Computed values

| Formula | Symmetry | Method | Remark | Result |
|---|---|---|---|---|
| triclinic Na<sub>2</sub>LiNiCl<sub>6</sub> | P1 | r²SCAN+U | - | E_above_hull 104 meV per atom; ρ 2.50 g/cm^3 |
| monoclinic C<sub>12</sub>H<sub>10</sub>Br<sub>2</sub>N<sub>2</sub> | P2<sub>1</sub>/c | r²SCAN+rVV10 | - | E_above_hull 289 meV per atom; cohesive energy (E<sub>coh</sub>) 4.95 eV atom⁻¹; ρ 2.03 g/cm^3 |
| monoclinic Rb<sub>3</sub>KAs<sub>2</sub>O<sub>5</sub> | Cm | DFT-r2SCAN | - | E_above_hull 33 meV per atom; cohesive energy (E<sub>coh</sub>) 3.79 eV atom⁻¹; ρ 3.79 g/cm^3 |
| C3H8S2 | P21/c | r²SCAN+rVV10 | - | E_above_hull 65 meV per atom; cohesive energy (E<sub>coh</sub>) 3.82 eV atom⁻¹; ρ 1.37 g/cm^3 |
| monoclinic Na<sub>3</sub>Ca(CO<sub>3</sub>)(PO<sub>4</sub>) | P2<sub>1</sub>/m | DFT-r2SCAN | - | E_above_hull 0.0 meV per atom; cohesive energy (E<sub>coh</sub>) 5.20 eV atom⁻¹; ρ 2.70 g/cm^3 |
| monoclinic NaTlFeBr<sub>5</sub> | C2/c | r²SCAN+U+rVV10 | - | E_above_hull 63 meV per atom; ρ 4.29 g/cm^3; E<sub>form</sub> (SOC) -0.948 eV atom⁻¹ |
| cubic Cu<sub>3</sub>Mn<sub>3</sub>O<sub>8</sub> | P4<sub>3</sub>32 | r²SCAN+U | - | E_above_hull 16 meV per atom; ρ 5.62 g/cm^3 |
| monoclinic Ba<sub>5</sub>Bi<sub>2</sub>O<sub>2</sub> | C2/m | r²SCAN+rVV10 | - | E_above_hull 89 meV per atom; cohesive energy (E<sub>coh</sub>) 4.32 eV atom⁻¹; ρ 6.13 g/cm^3; E<sub>form</sub> (SOC) -1.878 eV atom⁻¹ |
| orthorhombic Rb<sub>2</sub>LiPuI<sub>5</sub> | Cmc2<sub>1</sub> | r²SCAN+U | - | E_above_hull 0.0 meV per atom; ρ 4.55 g/cm^3 |
| CsEr2Cu3S5 | Cmcm | DFT-r2SCAN | 4f levels left out | E_above_hull 0.0 meV per atom; ρ 5.95 g/cm^3 |
| trigonal CsBiCr<sub>2</sub>O<sub>8</sub> | P-3 | DFT-r2SCAN | - | E_above_hull 0.0 meV per atom; cohesive energy (E<sub>coh</sub>) 4.57 eV atom⁻¹; ρ 4.23 g/cm^3; E<sub>form</sub> (SOC) -1.797 eV atom⁻¹ |
| Tl2HgI8 | C2/m | r²SCAN+rVV10 | - | E_above_hull 87 meV per atom; cohesive energy (E<sub>coh</sub>) 1.83 eV atom⁻¹; ρ 5.87 g/cm^3; E<sub>form</sub> (SOC) -0.279 eV atom⁻¹ |
| orthorhombic LiGaOS | Pmc2<sub>1</sub> | DFT-r2SCAN | - | E_above_hull 39 meV per atom; cohesive energy (E<sub>coh</sub>) 4.22 eV atom⁻¹; ρ 3.34 g/cm^3 |
| monoclinic C<sub>36</sub>H<sub>42</sub>Cr | C2 | r²SCAN+rVV10 | - | E_above_hull 158 meV per atom; cohesive energy (E<sub>coh</sub>) 4.82 eV atom⁻¹; ρ 1.32 g/cm^3 |
| monoclinic CaSO<sub>3</sub> | P2<sub>1</sub>/c | DFT-r2SCAN | - | E_above_hull 85 meV per atom; cohesive energy (E<sub>coh</sub>) 5.03 eV atom⁻¹; ρ 3.05 g/cm^3 |
| rhombohedral LiBiGe<sub>3</sub>Te<sub>5</sub> | R3m | r²SCAN+rVV10 | - | E_above_hull 41 meV per atom; cohesive energy (E<sub>coh</sub>) 3.14 eV atom⁻¹; ρ 6.39 g/cm^3; E<sub>form</sub> (SOC) -0.224 eV atom⁻¹ |
| triclinic K<sub>2</sub>Fe(SO<sub>4</sub>)<sub>2</sub>·2H<sub>2</sub>O | P-1 | r²SCAN+U | - | E_above_hull 0.0 meV per atom; ρ 2.70 g/cm^3 |
| AgHgPuO5 | C2/c | DFT-r2SCAN | - | E_above_hull 62 meV per atom; cohesive energy (E<sub>coh</sub>) 4.02 eV atom⁻¹; ρ 7.87 g/cm^3; E<sub>form</sub> (SOC) -1.488 eV atom⁻¹ |
| monoclinic KCaVBr<sub>6</sub> | C2/c | r²SCAN+U+rVV10 | - | E_above_hull 39 meV per atom; ρ 3.44 g/cm^3 |
| SrGeN2 | Pbca | DFT-r2SCAN | - | E_above_hull 33 meV per atom; cohesive energy (E<sub>coh</sub>) 4.51 eV atom⁻¹; ρ 5.41 g/cm^3 |
| ZnScInSe3 | P21/m | r²SCAN+rVV10 | - | E_above_hull 85 meV per atom; cohesive energy (E<sub>coh</sub>) 3.90 eV atom⁻¹; ρ 5.10 g/cm^3 |
| monoclinic RbICl<sub>6</sub> | C2/c | r²SCAN+rVV10 | - | E_above_hull 0.0 meV per atom; cohesive energy (E<sub>coh</sub>) 2.13 eV atom⁻¹; ρ 3.13 g/cm^3; E<sub>form</sub> (SOC) -0.850 eV atom⁻¹ |
| SrGaAlS4 | P4/nbm | DFT-r2SCAN | - | E_above_hull 21 meV per atom; cohesive energy (E<sub>coh</sub>) 4.38 eV atom⁻¹; ρ 3.11 g/cm^3 |
| Cm2SeCl4 | C2/c | r²SCAN+rVV10 | - | E_above_hull 19 meV per atom; cohesive energy (E<sub>coh</sub>) 4.80 eV atom⁻¹; ρ 6.74 g/cm^3; total magnetic moment 0.00 μB per formula unit; E<sub>form</sub> (SOC) -2.452 eV atom⁻¹ |